DFT results

Calculations on Ca₃Ir₄Si₄ in I4̄3m with DFT-r2SCAN yield an optical dielectric constant (real part, 633 nm) of -0.80 and an imaginary permittivity ε″ at 633 nm of 8.9. With WC, we obtain for Ga₂MgTi in P4/mmm a DOS within ~0.2 eV of E_F of 0.377 states/eV per atom, a ⟨v_F⟩ of 5.323 10⁵ m/s, a Hill-averaged shear modulus G_H of 65.80 GPa, a Young's modulus (Voigt–Reuss–Hill average) of 159.2 GPa, a C11 of 169.8 GPa and a C12 of 34.34 GPa.